We ran PBEsol on RbLiIrCl$_{6}$ [P312, no. 149] and found that its unit cell volume is 249.4 Å³, its number of formula units Z is 1 and its volume per atom is 27.71 Å³.
We ran PET-OMat-S (machine-learned potential) on TaTi3N4 [P-3m1] and found that its unit cell volume is 81.62 Å³, its number of atoms in the cell is 8 and its volume per atom is 10.20 Å³.
We ran r2SCAN on W$_{3}$MoCr$_{4}$ [P4/mmm, no. 123] and found that its unit-cell volume is 109.1 Å³ and its number of formula units Z is 1.
When Ti$_{3}$Mn$_{4}$Cr [Im-3m, no. 229] is calculated with MACE-MPA-0 (machine-learned potential), the cell volume V is 204.8 Å³ and the number of formula units Z is 2.